First-principles data

Task: estimate the r2SCAN+SOC result for Rb₂HfBr₄Cl₂ in C2/m, #12.
Answer: VB spin splitting 0.00 meV, linear spin-splitting coefficient for holes 0.00 eV Å, spin-orbit split-off energy of the conduction band 0.29 eV, conduction-electron spin splitting 0.00 meV and CB spin-splitting coefficient α 0.00 eV Å

Q: What does r2SCAN+SOC give for La₃SiN₃Se₂ in R-3, #148?
A: The VB spin splitting is 0.00 meV, the linear spin-splitting coefficient for holes is 0.00 eV Å, the conduction-electron spin splitting is 0.00 meV and the CB spin-splitting coefficient α is 0.00 eV Å.

Q: What does r2SCAN+SOC give for RbGaI₂ in R-3m, #166?
A: The VB spin splitting is 0.00 meV, the linear spin-splitting coefficient for holes is 0.00 eV Å, the conduction-electron spin splitting is 0.00 meV and the CB spin-splitting coefficient α is 0.00 eV Å.

Task: estimate the r2SCAN+SOC result for C₇H₁₂Cl₂O in P-1, #2.
Answer: VB spin splitting 0.00 meV, linear spin-splitting coefficient for holes 0.00 eV Å, conduction-electron spin splitting 0.00 meV and CB spin-splitting coefficient α 0.00 eV Å

Task: estimate the r2SCAN+SOC result for ZrW₂O₈ in Pmn2₁, #31.
Answer: VB spin splitting 0.00 meV, conduction-electron spin splitting 0.00 meV and CB spin-splitting coefficient α 0.06 eV Å

Task: estimate the r2SCAN+SOC result for La2HgOsO8 in C2/m.
Answer: VB spin splitting 0.00 meV, linear spin-splitting coefficient for holes 0.00 eV Å, conduction-electron spin splitting 0.00 meV and CB spin-splitting coefficient α 0.00 eV Å

Task: estimate the r2SCAN+SOC result for POCl₂F in P2₁/c, #14.
Answer: VB spin splitting 0.00 meV, linear spin-splitting coefficient for holes 0.00 eV Å, conduction-electron spin splitting 0.00 meV and CB spin-splitting coefficient α 0.00 eV Å

Q: What does r2SCAN+SOC give for Bi₂CuTaO₆ in P2₁/c, #14?
A: The VB spin splitting is 0.00 meV, the linear spin-splitting coefficient for holes is 0.00 eV Å, the conduction-electron spin splitting is 0.00 meV and the CB spin-splitting coefficient α is 0.00 eV Å.

Task: estimate the r2SCAN+SOC result for C₁₂H₁₁ClN₄O in P-1, #2.
Answer: VB spin splitting 0.00 meV, linear spin-splitting coefficient for holes 0.00 eV Å, conduction-electron spin splitting 0.00 meV and CB spin-splitting coefficient α 0.00 eV Å

Task: estimate the r2SCAN+SOC result for CsSrAsS₄ in P2₁/m, #11.
Answer: VB spin splitting 0.00 meV, linear spin-splitting coefficient for holes 0.00 eV Å, conduction-electron spin splitting 0.00 meV and CB spin-splitting coefficient α 0.00 eV Å

Q: What does r2SCAN+SOC give for K₂TlYO₄ in P2/m, #10?
A: The VB spin splitting is 0.00 meV, the linear spin-splitting coefficient for holes is 0.00 eV Å, the conduction-electron spin splitting is 0.00 meV and the CB spin-splitting coefficient α is 0.00 eV Å.

Task: estimate the r2SCAN+SOC result for InGaHfF6 in C2.
Answer: VB spin splitting 0.00 meV and conduction-electron spin splitting 56 meV

Q: What does r2SCAN+SOC give for SnTeS₄ in C2/m, #12?
A: The VB spin splitting is 0.00 meV, the linear spin-splitting coefficient for holes is 0.00 eV Å, the conduction-electron spin splitting is 0.00 meV and the CB spin-splitting coefficient α is 0.00 eV Å.

Q: What does r2SCAN+SOC give for LiNbO₃ in P2₁/c, #14?
A: The VB spin splitting is 0.00 meV, the linear spin-splitting coefficient for holes is 0.00 eV Å, the conduction-electron spin splitting is 0.00 meV and the CB spin-splitting coefficient α is 0.00 eV Å.

Task: estimate the r2SCAN+SOC result for Li₂CeSe₂S in Cmmm, #65.
Answer: VB spin splitting 0.00 meV, linear spin-splitting coefficient for holes 0.00 eV Å, conduction-electron spin splitting 0.00 meV and CB spin-splitting coefficient α 0.00 eV Å

Task: estimate the r2SCAN+SOC result for Ba3CdSi2O8 in P-3m1.
Answer: VB spin splitting 0.00 meV, linear spin-splitting coefficient for holes 0.00 eV Å, conduction-electron spin splitting 0.00 meV and CB spin-splitting coefficient α 0.00 eV Å

Task: estimate the r2SCAN+SOC result for BaAg₂SiTe₃S in Cm, #8.
Answer: VB spin splitting 8 meV, linear spin-splitting coefficient for holes 0.23 eV Å, conduction-electron spin splitting 0.00 meV and CB spin-splitting coefficient α 0.13 eV Å

Task: estimate the r2SCAN+SOC result for Ra₂Te₃ in P-1, #2.
Answer: VB spin splitting 0.00 meV, linear spin-splitting coefficient for holes 0.00 eV Å, conduction-electron spin splitting 0.00 meV and CB spin-splitting coefficient α 0.00 eV Å

Q: What does r2SCAN+SOC give for Y₂TeS₂ in Immm, #71?
A: The VB spin splitting is 0.00 meV, the linear spin-splitting coefficient for holes is 0.00 eV Å, the conduction-electron spin splitting is 0.00 meV and the CB spin-splitting coefficient α is 0.00 eV Å.

Task: estimate the r2SCAN+SOC result for C₆H₅Cl₂NaO₄S in P2₁/c, #14.
Answer: VB spin splitting 0.00 meV, linear spin-splitting coefficient for holes 0.00 eV Å, conduction-electron spin splitting 0.00 meV and CB spin-splitting coefficient α 0.00 eV Å

Q: What does r2SCAN+SOC give for RbNaAg₂Se₂ in P-3m1, #164?
A: The VB spin splitting is 0.00 meV, the linear spin-splitting coefficient for holes is 0.00 eV Å, the conduction-electron spin splitting is 0.00 meV and the CB spin-splitting coefficient α is 0.00 eV Å.

Q: What does r2SCAN+SOC give for Na₂LaNpO₆ in P2₁/c, #14?
A: The VB spin splitting is 0.00 meV, the linear spin-splitting coefficient for holes is 0.00 eV Å, the conduction-electron spin splitting is 0.00 meV and the CB spin-splitting coefficient α is 0.00 eV Å.

Q: What does r2SCAN+SOC give for AlNb₃(PO₄)₆ in R3, #146?
A: The VB spin splitting is 0.00 meV, the conduction-electron spin splitting is 4 meV and the CB spin-splitting coefficient α is 0.05 eV Å.

Task: estimate the r2SCAN+SOC result for K₂HfBr₅Cl in I4mm, #107.
Answer: VB spin splitting 0.00 meV, linear spin-splitting coefficient for holes 0.05 eV Å, spin-orbit split-off energy of the conduction band 0.29 eV and conduction-electron spin splitting 0.00 meV